First-principles data

crystal	symmetry	method	result
Zr2Co3Ir	R-3m	r2SCAN meta-GGA	convex hull distance ΔE$_{hull}$ 36 meV atom⁻¹; energy of cohesion 5.88 eV atom⁻¹; DOS at the Fermi level 0.70 per eV per atom; γ$_{band}$ 9.84 mJ/(mol K²); mass density 10.27 g cm⁻³; formation energy with SOC -0.433 eV atom⁻¹
Zr$_6$MnAg	I4/mmm	r2SCAN meta-GGA	convex hull distance ΔE$_{hull}$ 106 meV atom⁻¹; energy of cohesion 4.99 eV atom⁻¹; DOS at the Fermi level 0.93 per eV per atom; γ$_{band}$ 17.60 mJ/(mol K²); mass density 6.94 g cm⁻³